Calculated properties

1. BiMnO$_{5}$As [P$\bar{1}$, triclinic]: r²SCAN+U V$_{zz}$ at the Bi nucleus -76.4 ×10²¹ V/m², Bi quadrupolar asymmetry parameter η$_{Q}$ 0.40, Bi quadrupolar coupling constant C$_{Q}$ (absolute value) 780 MHz, maximum bismuth nuclear quadrupole resonance (NQR) frequency 128 MHz, V$_{zz}$ at the Mn nucleus 2.60 ×10²¹ V/m², Mn quadrupolar asymmetry parameter η$_{Q}$ 0.05
2. CuZnV$_{4}$C$_{2}$ [P$\bar{6}$m2, hexagonal]: HSE06 (remark: doubtful: it includes the strain energy of another functional's geometry) E$_{f}$ -0.38 eV atom⁻¹
3. P$\bar{3}$m1 zirconium ditelluride (0001)/P4$_{2}$/mnm titanium dioxide (101) junction: r²SCAN+rVV10 shortest interfacial contact distance 3.02 angstrom, interface dipole barrier -0.309 eV
4. TmSeO$_{3}$Cl [Pnma, orthorhombic], temperature: 600 K: r2SCAN median speed of heat-carrying phonons along the lowest-κ direction 1.4 km s⁻¹, median lifetime of heat-carrying phonons along the direction of lowest thermal conductivity 3.3 ps
5. CuRbAsSe$_{3}$ [P2$_{1}$/m, monoclinic]: r²SCAN+rVV10 theoretical electronic band gap 0.00 eV
6. potassium chloroplatinite (K2PtCl4) [P4/mmm]: r²SCAN+rVV10 band gap pressure coefficient -98.8 meV/GPa, theoretical ∂E$_{g}$/∂(ln V) 1.72 eV, theoretical hydrostatic deformation potential of the lowest direct gap (dE/d ln V) 0.93 eV, bulk modulus of elasticity 17.4 GPa
7. AuNi$_{4}$Np [F$\bar{4}$3m, cubic]: r2SCAN E$_{f}$ -0.28 eV atom⁻¹
8. La5Rh3Al2 [I213]: r2SCAN elastic stiffness C11 104 GPa, elastic stiffness C12 49.4 GPa, elastic stiffness C44 14.0 GPa
9. Na$_{3}$La$_{9}$O$_{27}$B$_{8}$ [P$\bar{6}$2m, hexagonal], temperature: 300 K: r2SCAN phonon thermal conductivity 2.1 W/mK, isotopically pure lattice thermal conductivity 2.3 W/mK, lattice thermal conductivity of a polycrystal with 100 nm grains 1.7 W/mK, phonon thermal diffusivity D$_{ph}$ 0.93 mm²/s, constant-volume volumetric heat capacity ρc_v 2.30 MJ/(m³ K), heat-capacity-weighted relative anharmonic linewidth (% of phonon frequency) 3.2
10. Pnma nickel monosilicide (001)/R$\bar{3}$c alumina(01$\bar{1}$2) junction: r²SCAN+rVV10 (remark: this method failed a lab check: work of separation) ideal work of separation 1.52 J/m^2
11. In$_{4}$Ag$_{2}$Zr$_{3}$ [C2/m, monoclinic]: r2SCAN Zr 4d projected DOS at the Fermi level (states/eV per Zr atom) 0.88, Ag 4d projected DOS at the Fermi level (states/eV per Ag atom) 0.063, In 5s projected DOS at the Fermi level (states/eV per In atom) 0.011, In 5p projected DOS at the Fermi level (states/eV per In atom) 0.17
12. Zn$_{2}$Ni$_{6}$N [Fm$\bar{3}$m, cubic]: r²SCAN-L atomic volume 10.7 A^3/atom
13. Pd$_{5}$MgP$_{2}$ [Immm, orthorhombic]: r2SCAN reflectance at 450 nm 38 %, reflectance at 550 nm 55 %, reflectance at 633 nm 56 %, reflectance at 650 nm 56 %
14. Ga$_{3}$Ca$_{5}$ [I4/mcm, tetragonal], (101) face, terminated by a half-occupied layer of Ca over Ga, Ca, Ga, Ca and Ca and, on the other side, terminated by a half-occupied layer of Ca over Ga, Ca and Ca: r2SCAN average surface energy of the two slab faces 0.79 J/m^2, half the trace of the mean surface stress tensor (tensile positive) -0.1 N/m
15. Mo$_{2}$WTa [Immm, orthorhombic]: r2SCAN reflectance at 450 nm 59 %, reflectance at 550 nm 57 %, reflectance at 633 nm 59 %, reflectance at 650 nm 60 %
16. Na3AcO3 [Pm-3m]: r2SCAN mean Bader atomic volume of sodium 11.2 Å³, mean Bader atomic volume of actinium 22.2 Å³, mean Bader atomic volume of oxygen 22.4 Å³
17. InAlGa4Sc2O12 [C2, No. 5], +2% strain applied along the [100] axis: PET-OMat-S (machine-learned potential) strain energy per atom 2.312 meV per atom, σ (uniaxial, tension positive) 3.226 GPa
18. MgThAsN [R$\bar{3}$m, rhombohedral]: r2SCAN nearest-neighbour Th–N distance 2.32 angstrom, nearest-neighbour Mg–As distance 2.55 angstrom
19. RbLiZrF6 [P-31c]: r2SCAN energy above the convex hull 37 meV per atom, atomization energy per atom 5.13 eV atom⁻¹, mass density 3.20 g cm⁻³
20. Cu$_{2}$Si$_{2}$As$_{3}$P [P2$_{1}$/m, monoclinic]: r2SCAN atomic volume 20.2 A^3/atom
21. Bi4GeTe7 [P-3m1]: PBE0 theoretical electronic band gap 1.73 eV [experiment: band gap 0.22 eV (0 K)]
22. TiZrAg$_{2}$N$_{2}$S$_{2}$ [Pm, monoclinic]: r²SCANh theoretical smallest direct gap 1.76 eV, theoretical band gap in the presence of spin-orbit coupling 1.71 eV, mass density 5.72 g cm⁻³, signed distance to the hull of all other phases (positive above) 56 meV per atom
23. MnCaTl$_{2}$Br$_{6}$ [R$\bar{3}$, rhombohedral]: r²SCAN+U+rVV10 V$_{zz}$ at the Tl nucleus 6.85 ×10²¹ V/m², Tl quadrupolar asymmetry parameter η$_{Q}$ 0.00, V$_{zz}$ at the Ca nucleus 0.77 ×10²¹ V/m², Ca quadrupolar asymmetry parameter η$_{Q}$ 0.00, Ca quadrupolar coupling constant C$_{Q}$ (absolute value) 0.758 MHz, maximum calcium nuclear quadrupole resonance (NQR) frequency 0.162 MHz
24. CrTiTe4 [C2/m]: r²SCAN+rVV10 exfoliation energy without dispersion correction 5.5 meV Å⁻²
25. InSr$_{2}$TeO$_{6}$ [P2$_{1}$/c, monoclinic]: r2SCAN electron occupation of the 5p subshell per tellurium atom 1.5, centre of gravity of the occupied Te 5p states with respect to the Fermi energy -7.72 eV, electron occupation of the 2p subshell per oxygen atom 5.0, centre of gravity of the occupied O 2p states with respect to the Fermi energy -4.70 eV
26. MoTa$_{2}$O$_{8}$ [Cmcm, orthorhombic]: r²SCAN+rVV10 magnetization M 0.00 μ_B/atom
27. Cu$_{6}$Ni [C2/m, monoclinic], [010] axis strained uniaxially by +0.75%: HSE06 theoretical electronic band gap 0.00 eV
28. MoPd3Pt3 [P63/m]: r2SCAN V$_{zz}$ at the Mo nucleus -2.47 ×10²¹ V/m², Mo quadrupolar asymmetry parameter η$_{Q}$ 0.00, Mo quadrupolar coupling constant C$_{Q}$ (absolute value) 1.31 MHz, maximum molybdenum nuclear quadrupole resonance (NQR) frequency 0.394 MHz, V$_{zz}$ at the Pd nucleus 4.00 ×10²¹ V/m², Pd quadrupolar asymmetry parameter η$_{Q}$ 0.38
29. TiCrNiS$_{4}$ [Imma, orthorhombic], temperature: 600 K: r2SCAN (remark: metallic, and in good metals electrons carry most of the heat; the lattice part leaves out scattering by electrons, so may be too high) intragrain lattice thermal conductivity along a for a grain size of 100 nm 2.2 W/mK, lattice thermal conductivity along the b axis within a single 100 nm grain 2.6 W/mK, intragrain lattice thermal conductivity along c for a grain size of 100 nm 1.8 W/mK
30. Mg2Co6C [Fm-3m]: r2SCAN μ$_{0M}$ 0.82 T, spin polarization P at the Fermi energy 7 %
31. LiNd2FeO6 [R-3]: r²SCAN+U hole effective mass in the ab plane 4.0 m₀, effective hole mass along the crystallographic c axis 0.89 m₀
32. Al$_{2}$Pd$_{2}$Rh [Cmmm, orthorhombic]: r2SCAN avg. Bader charge (Rh) -2.07 e, avg. Bader charge (Pd) -1.04 e, avg. Bader charge (Al) 2.07 e